{"formula": "TlH2PO3", "sg": "Pna21", "xc": "DFT-r2SCAN", "mean Bader basin volume (Tl) [Å³]": 32.3, "mean Bader basin volume (H) [Å³]": 6.1, "mean Bader basin volume (P) [Å³]": 3.9, "mean Bader basin volume (O) [Å³]": 17.5}
{"formula": "intermetallic Ag13Ga2", "sg": "P-1", "xc": "r2SCAN+rVV10", "shear modulus [GPa]": 27, "Young's modulus [GPa]": 74}
{"formula": "intermetallic LaMgAu4Zn2", "sg": "R-3m", "xc": "DFT-r2SCAN", "states at Fermi level with spin-orbit coupling [per eV per atom]": 0.42}
{"formula": "calcium tin oxide (CaSn2O5)", "sg": "Cmcm", "case": "conduction-band electrons", "xc": "HSE06 + SOC", "Seebeck coefficient at 300 K (doping 1e+18 per cm³) [μV/K]": -340, "Seebeck coefficient at 300 K (doping 1e+19 per cm³) [μV/K]": -158, "Seebeck coefficient at 300 K (doping 1e+20 per cm³) [μV/K]": -43}
{"formula": "BaPbSi3O9", "sg": "P-6c2", "xc": "DFT-r2SCAN", "volume [Å³ per atom]": 14.5}
{"formula": "intermetallic Ba3Ce2ThBi6", "sg": "C2/m", "xc": "r2SCAN+rVV10", "resistivity times mean free path along worst axis [×10⁻¹⁶ Ω m²]": 165}
{"formula": "dysprosium oxide (Dy2O3)", "sg": "Ia-3", "xc": "DFT-r2SCAN", "field gradient Vzz (O) [×10²¹ V/m²]": 1.41, "field gradient's asymmetry (O)": 0.57, "quadrupole coupling size (O) [MHz]": 0.875, "highest NQR line (O) [MHz]": 0.248}
{"formula": "strontium magnesium telluride (SrMgTe2)", "sg": "R-3m", "case": "temp. 300 K", "xc": "r2SCAN+rVV10", "lattice thermal conductivity within one 100 nm grain (a) [W/(m K)]": 1.6, "lattice thermal conductivity within one 100 nm grain (b) [W/(m K)]": 1.6, "lattice thermal conductivity within one 100 nm grain (c) [W/(m K)]": 2.1}
{"formula": "neodymium technetium oxide (Nd2Tc2O7)", "sg": "Fd-3m", "xc": "DFT-r2SCAN", "highest phonon frequency [cm-1]": 721, "mean phonon frequency [cm-1]": 337, "Debye temperature of the mean phonon frequency [K]": 646, "widest phonon gap [cm-1]": 49, "zero point energy [meV/atom]": 62.6, "isochoric specific heat at 298 K [J/(g K)]": 0.361}
{"formula": "Na3Fe2SbO6", "sg": "C2/m", "xc": "r2SCAN+U", "energy above hull [meV/atom]": 0.0, "density [g/cm³]": 4.84, "formation energy with spin-orbit coupling [eV/atom]": -1.786}
{"formula": "Ag2ZnGeTe4", "sg": "I-4", "case": "temperature: 600, bands: hse06, carriers: electrons, doping: 19", "xc": "r2SCAN's bands fitted to HSE06's (with spin-orbit coupling)", "band gap of the bands used, in HSE06 with spin-orbit coupling [eV]": 0.72}
{"formula": "strontianite (SrCO3)", "case": "conduction-band electrons", "xc": "r2SCAN + SOC", "Seebeck coefficient at 300 K (doping 1e+18 per cm³) [μV/K]": -494, "Seebeck coefficient at 300 K (doping 1e+19 per cm³) [μV/K]": -298, "Seebeck coefficient at 300 K (doping 1e+20 per cm³) [μV/K]": -123, "Seebeck coefficient at 300 K (doping 1e+21 per cm³) [μV/K]": -30}
{"formula": "intermetallic Ba3Zn9In2", "sg": "Immm", "xc": "DFT-r2SCAN", "mean Bader basin volume (Ba) [Å³]": 26.5, "mean Bader basin volume (Zn) [Å³]": 21.8, "mean Bader basin volume (In) [Å³]": 25.6}
{"formula": "Tl6BrCl5", "sg": "C2/m", "xc": "DFT-r2SCAN", "r2SCAN gap without the coupling [eV]": 2.53}
{"formula": "Rb2SBr4", "sg": "I4/mmm", "xc": "rMS-RPBEl", "volume [Å³ per atom]": 44.9}
{"formula": "Fr2MnF6", "sg": "Fm-3m", "xc": "r2SCAN+U", "net moment [μB per atom]": 0.33}
{"formula": "3R-WS2", "sg": "R3m", "xc": "r2SCAN+D4", "shear modulus [GPa]": 40, "Young's modulus [GPa]": 98, "observed": "WS2 (P63/mmc): Young's modulus 302.4 GPa (monolayer)"}
{"formula": "barium niobium oxide (Ba5Nb4O15)", "sg": "P-3m1", "case": "p-type transport", "xc": "r2SCAN + SOC", "remark": "The holes are so heavy that they may hop rather than move in bands, which the calculation assumes", "Seebeck coefficient at 300 K (doping 1e+18 per cm³) [μV/K]": 772, "Seebeck coefficient at 300 K (doping 1e+19 per cm³) [μV/K]": 574, "Seebeck coefficient at 300 K (doping 1e+20 per cm³) [μV/K]": 375, "Seebeck coefficient at 300 K (doping 1e+21 per cm³) [μV/K]": 178}
{"formula": "intermetallic Ta2Sn", "sg": "I4/mmm", "xc": "DFT-r2SCAN", "resistivity times mean free path, ρλ (in the basal plane) [10⁻¹⁶ Ω m²]": 18.38, "resistivity times mean free path, ρλ (along c) [10⁻¹⁶ Ω m²]": 14.65}
{"formula": "intermetallic BaAu2", "sg": "P6/mmm", "xc": "r2SCAN + SOC", "remark": "The undoped crystal's own electrons and holes change the coefficient by 10 μV/K or more up to 10²¹ per cm³ at 300 K, up to 10²¹ at 600 K and up to 10²¹ at 900 K, and the second set's often at heavier doping and lower temperature too. Those values, of which some even have their sign reversed, hang on the overlap, and on giving electrons and holes the same relaxation time. r2SCAN can close a real gap. HSE06 gives these bands no gap", "undoped conductivity over relaxation time (a, 300 K) [×10¹⁸ per Ω m s]": 420, "undoped conductivity over relaxation time (a, 600 K) [×10¹⁸ per Ω m s]": 410, "undoped conductivity over relaxation time (a, 900 K) [×10¹⁸ per Ω m s]": 410, "undoped conductivity over relaxation time (c, 300 K) [×10¹⁸ per Ω m s]": 200, "undoped conductivity over relaxation time (c, 600 K) [×10¹⁸ per Ω m s]": 200, "undoped conductivity over relaxation time (c, 900 K) [×10¹⁸ per Ω m s]": 200}
{"formula": "Pd15Sn4Sb", "sg": "P4/mmm", "xc": "DFT-r2SCAN", "width of hyperbolic range [eV]": 0.00, "mean interband ε2 from 800 to 2500 nm": 47}
{"formula": "barium palladium phosphide (BaPd3P2)", "sg": "C2/m", "xc": "r2SCANh", "volume [Å³ per atom]": 19.4}
{"formula": "Ag2CdSiO4", "sg": "I-4", "xc": "DFT-r2SCAN", "energy above hull [meV/atom]": 73, "cohesive energy [eV/atom]": 4.32, "density [g/cm³]": 6.56}
{"formula": "NiPd3", "sg": "I4/mmm", "xc": "DFT-r2SCAN", "density [g/cm³]": 11.1}